crystal	space group	functional	computed energy gap [eV]
Cd2 Hg1 Np1 O6	R3, #146	hybrid DFT (HSE06)	3.0